[DFT-LDA] PbSi2Ge3 (I-4m2): unit-cell volume = 288.6 Å³, number of formula units Z = 2, volume per atom = 24.05 Å³
[r2SCAN+U] Co5(P2O7)4 (P-1): unit-cell volume (Z = 1) = 544.1 Å³